DFT results

At the r2SCAN level, CaIrO3F in P21/c shows a conventional cell volume of 304.3 Å³ and a number of atoms in the cell of 24.
At the PBEsol level, β-MoB2 in R-3m shows a conventional cell volume (hexagonal axes, Z = 6) of 162.4 Å³.
At the SevenNet-l3i5 (machine-learned potential) level, Ti2OS2 in P-6m2 shows a conventional cell volume of 78.56 Å³, a number of formula units Z of 1 and a volume per atom of 15.71 Å³.
At the r2SCAN level, Au2Ag in Pnma shows a conventional cell volume (Z = 4) of 209.1 Å³ and a volume per atom of 17.43 Å³.
According to PBE, Zn5Sn7 in I4mm has a conventional cell volume of 576.0 Å³ and a number of atoms in the cell of 24.
At the PBEsol level, SiGe15 in P3m1 shows a conventional cell volume of 364.0 Å³, a number of formula units Z of 1 and a volume per atom of 22.75 Å³.
According to PBEsol, CsRbZrF6 in P3m1 has a conventional cell volume of 164.6 Å³ and a number of atoms in the cell of 9.
According to PBEsol, PbSiCSn in P3m1 has a conventional cell volume (4 atoms) of 87.97 Å³.
At the r2SCAN+rVV10 level, PbTe3 in I4/mmm shows a conventional cell volume (8 atoms) of 263.4 Å³.
According to PBE, Ba2BiNbO6 in Amm2 has a conventional cell volume (20 atoms) of 351.6 Å³ and a volume per atom of 17.58 Å³.
According to r2SCAN+rVV10, Ga4As3Se in I-42m has a conventional cell volume (16 atoms) of 377.4 Å³ and a volume per atom of 23.59 Å³.
According to SCAN+rVV10, sodalite-type Sr4Al6O12S has a conventional cell volume of 791.7 Å³ and a number of formula units Z of 2.